DFT results

crystal & symmetry & case & functional & remark & result \\
\hline
Na4Li5(BO3)3 & C2/c & - & r2SCAN & - & electron density of states mass 0.60 m_e; effective density of conduction states at 300 K 1.2e+19 per cm³; distance to the next conduction band 1.28 eV; hole mass 13 m_e; hole density of states mass 14 m_e; effective density of valence states at 300 K 1.2e+21 per cm³ \\
K2MnNb6Cl18 & R-3 & - & r²SCAN+U & - & bulk over shear modulus 1.66; longitudinal sound speed 3.85 km/s; transverse sound speed 2.23 km/s; mean sound speed 2.47 km/s; Debye temperature 258 K; minimum lattice thermal conductivity 0.57 W/(m K) \\
In2ZnSiTe4 & I-42m & - & vdW-DF-cx & - & highest zone-centre vibration of the computed cell 324.4 cm⁻¹ \\
AuGeSiP3 & Cm & - & r2SCAN & - & sunlight absorbed by an opaque piece 59 %; daylight through a 10 nm film 27 %; width of hyperbolic range 0.07 eV; mean interband ε2 from 800 to 2500 nm 3.3 \\
Sr4In2Zn6Sn3Ge5 & Fmm2 & constrained to the Sr4In2Au6Sn3Ge5 lattice & PBEsol & doubtful & density of states within about 0.4 eV of the Fermi level 0.354 states/eV per atom \\
BiSbSe3 & Cc & - & revTPSS & - & hole mass (harmonic mean over directions) 0.557 m_e \\
interfacial Te occupying the N site in the TiN(111)/GaN(10-10) junction & - & sheet concentration of 3.03×10¹⁴ atoms/cm² & HSE06 & the contact is strongly strained; a lone dopant may differ; an idealized interface; the same calculation in r2SCAN failed its lab check on Si and Ge & energy relative to the main interface site (in place of N, in the interior of GaN) 3.84 eV; energy relative to the main interface site (in place of N, in the third atomic layer of GaN) 1.95 eV; energy relative to the main interface site (in place of N, in the first atomic layer of TiN) 0.00 eV; energy relative to the main interface site (in place of N, in the interior of TiN) 4.76 eV \\
TiZr2Pt & Ama2 & - & r²SCAN+SOC & - & density of states within about 0.2 eV of the Fermi level 1.096 states/eV per atom \\
Y2GeO5(20-1) on top of La2SiO5(010) & - & - & r²SCAN+rVV10 & - & work of separation 1.90 J/m²; shortest distance across 2.24 Å; interface dipole 0.35 eV \\
Sr3Ca2Cu & Immm & - & r2SCAN & - & quadrupole coupling size (Cu) 5.81 MHz; highest NQR line (Cu) 3.32 MHz \\
CaPb2SnTe4 & P2/m & - & HSE06 & - & volume 33.6 Å³/atom \\
RhPd3 & I4/mmm & constrained to the RhCu3 lattice & PBEsol & - & density of states within about 0.2 eV of the Fermi level 1.593 states/eV per atom; mean Fermi velocity 3.225 10⁵ m/s; resistivity times mean free path, ρλ (mean over directions) 4.237 10⁻¹⁶ Ω m²; resistivity times mean free path, ρλ (in the basal plane) 4.012 10⁻¹⁶ Ω m²; resistivity times mean free path, ρλ (along c) 4.771 10⁻¹⁶ Ω m² \\
Tl3BiO3 & P2_1/m & - & r²SCAN+rVV10 & - & electron mass (along b) 0.16 m_e; electron mass (at 15° from [101]) 0.28 m_e; electron mass (at 23° from [10−1]) 0.64 m_e \\
Na2CeSc2Se6 & C2/m & - & HSE06 & - & calculated least direct gap 2.03 eV; calculated band gap with spin-orbit coupling 1.75 eV; calculated least direct gap with spin-orbit coupling 1.84 eV \\
Hf2PtS2Se4 & Cm & uniaxially strained by +1% along [001] & r²SCAN+D3(BJ) & - & mean electron mass 1.57 m_e \\
La3PdSn3Ge2 & P-62m & - & r2SCAN & - & field gradient Vzz (La) 4.00 ×10²¹ V/m²; field gradient's asymmetry (La) 0.41; quadrupole coupling size (La) 19.9 MHz; highest NQR line (La) 4.20 MHz; field gradient Vzz (Pd) -2.51 ×10²¹ V/m²; field gradient's asymmetry (Pd) 0.00 \\
Mn4GaB4 (010) & Immm & - & r2SCAN & - & surface energy 1.25 J/m2 \\
BiSn5Te4 & I4/mmm & - & r²SCAN+rVV10 & - & bulk modulus 48 GPa \\
Y2Te2S & Ibam & - & r²SCAN+rVV10 & - & bulk over shear modulus 2.54; longitudinal sound speed 4.17 km/s; transverse sound speed 2.12 km/s; mean sound speed 2.38 km/s; Debye temperature 230 K; minimum lattice thermal conductivity 0.49 W/(m K) \\
Ti6MnTe2 & P-62m & - & r2SCAN & - & energy of formation -0.38 eV/atom \\
Ba10HgPtV6O24 & P-3 & - & r²SCAN+U & - & energy of formation -2.87 eV/atom \\
BaAu2Al2 & P4/nmm & P = 0.5 GPa & r2SCAN & - & lattice constant a 4.609 Å; lattice constant c 10.60 Å; density 8.631 g/cm³; mean distance to the nearest neighbour 2.817 Å; shortest distance from Au to another atom 2.632 Å \\
MnPt2 & I4_1/amd & - & PBEsol & - & resistivity at 300 K (a) 15 μΩ cm; resistivity at 300 K (c) 46 μΩ cm \\
Rb2Te3 & Pnma & substitutional F on the Te site (F_Te), on the 4c site with fractional coordinates (0.24, 0.25, 0.78) & r²SCAN+rVV10 with HSE06 band edges & - & unpaired electrons (charge +1) 0.00; unpaired electrons (charge 0) 1; unpaired electrons (charge -1) 0.00 \\